When a freestanding sheet of rhombohedral TeSe$_{2}$ (space group R$\bar{3}$m) (2 layers) is calculated with rVV10, the cleaving energy is 0.5 J m-2.
We ran MACE-MPA-0+D3(BJ) (machine-learned potential) on a freestanding sheet of monoclinic Sn$_{4}$PtS$_{9}$Se (space group Cm) (2 layers) and found that its cleaving energy is 0.4 J m-2.
When a freestanding sheet of monoclinic SrMg$_{2}$I$_{6}$ (space group C2/m) (2 layers) is calculated with HSE06+D3, the cleaving energy is 0.1 J m-2.
We ran PET-OMat-S+D3(BJ) (machine-learned potential) on a sheet of InGaSSe2 (space group R3m) (2 layers) and found that its cleaving energy is 0.4 J m-2.